Simulation summary

compound, space group, system, method, remark, surface electron affinity [eV]
MgZnSe2, Pmn21, "(110) slab, top layer MgZnSe2, then MgZnSe2, from the bulk band edges", r2SCAN+rVV10, -, 3.8
SbO(AsO4), P212121, "(011) slab, top layer O, then O, As and O, from the bulk band edges", HSE06, -, 5.8
LaSc(PO4)2, P-3m1, "(01-12) surface, ending in 2 O over O, from the bulk band edges", HSE06, -, 3.0
Ho3GaO6, Cmc21, "(100) slab, top layer a half-occupied layer of O, then Ho, a half-occupied layer of O and HoGaO2, from the bulk band edges", HSE06, 4f levels left out, 1.3
TlCNS, Pbcm, "(010) slab, d_slab = 16.7 Å", GGA-PBEsol, -, 3.8
In2Ga4Te5Se, Cm, "nanosheet, 2-layer-thick film", rVV10, doubtful, 4.2
Rb2PuCl6, P-3m1, "(10-10) slab, d_slab = 12.5 Å", HSE06, -, 4.3
NbSbF10, P-1, "(001) surface, ending in F over F and F, from the bulk band edges", r2SCAN+rVV10, -, 5.2
C10H8O6Zn, C2/c, "(010) surface, ending in 2 H over 2 O, from the bulk band edges", r2SCAN+rVV10, -, 3.4
SmSI, R-3m, "(0001) surface, ending in I over Sm, from the bulk band edges", HSE06, 4f levels left out, 3.4
InGeSbO6, P42nm, "(100) slab, top layer 2 O, then O, from the bulk band edges", r²SCAN, -, 6.7